1. CsSb2F7 in No. 15: r2SCAN+rVV10 magnetic moment per formula unit 0.00 μB
2. Y2Ge in No. 189: r²SCAN magnetic moment per formula unit 2.0 μB
3. Ba16Hf3Ti12SnO48 in No. 107: HSE magnetic moment per formula unit 0.00 μB
4. Sr2La4Ni3O11 in No. 71: r2SCAN+U magnetic moment per formula unit 0.00 μB
5. NiZnSb2 in P-3m1: r²SCAN magnetic moment per formula unit 0.00 μB
6. Cs2NiAuF6 in No. 225: GGA-PBE (remark: another spin order may be lower) magnetic moment per formula unit 1.0 μB
7. NaLiAlGe in No. 164: r²SCAN magnetic moment per formula unit 0.00 μB
8. CaTeBrF in P21/m: r2SCAN+rVV10 magnetic moment per formula unit 0.00 μB